PBE+U gives FeSiO3 (C2/c) a volume of the conventional unit cell (40 atoms) of 469.2 Å³.
SevenNet-l3i5 (machine-learned potential) predicts that PbCaZr2O6 (P4/mmm) has a volume of the conventional unit cell of 146.8 Å³ and a number of atoms in the cell of 10.
r²SCAN predicts that La2Ni3AuSn4 (P-4m2) has a volume of the conventional unit cell (Z = 1) of 212.0 Å³.
rVV10 predicts that C7H5FO2 (P21) has a volume of the conventional unit cell of 288.5 Å³ and a number of formula units Z of 2.
r²SCAN gives K2PtCl6-type Rb2ZrCl6 a volume of the conventional unit cell (36 atoms) of 1066 Å³.
PBEsol gives Ba5V4O15 (P-3m1) a volume of the conventional unit cell of 306.9 Å³ and a number of formula units Z of 1.
LDA gives CoPt6In (P4/mmm) (remark: not the ground state) a volume of the conventional unit cell of 117.3 Å³ and a number of formula units Z of 1.
r2SCAN+rVV10 predicts that C16H28Cu4I4N4O2S2 (P-1) has a volume of the conventional unit cell of 713.4 Å³ and a number of atoms in the cell of 60.
r²SCAN predicts that TaWB2 (C2) has a volume of the conventional unit cell of 86.05 Å³, a number of formula units Z of 2 and a volume per atom of 10.76 Å³.
r²SCAN gives Ca4ScAsS4 (P4/nmm) a volume of the conventional unit cell of 450.6 Å³, a number of atoms in the cell of 20 and a volume per atom of 22.53 Å³.
r²SCAN gives TaAl (P4/mmm) a volume of the conventional unit cell (2 atoms) of 33.26 Å³.
r²SCAN predicts that MgPbSe2 (C2/m) has a volume of the conventional unit cell of 605.9 Å³ and a number of atoms in the cell of 24.
LDA gives CuClI (P-1) a volume of the conventional unit cell (Z = 2) of 142.6 Å³.
LDA predicts that LiAgScAlS4 (I-4) has a volume of the conventional unit cell (16 atoms) of 329.5 Å³.
HSE06 predicts that Li2Sc2SiS6 (Cc) has a volume of the conventional unit cell of 962.6 Å³ and a number of atoms in the cell of 44.
PBE predicts that Lu2Mn3Fe (C2/m) has a volume of the conventional unit cell of 187.7 Å³ and a number of atoms in the cell of 12.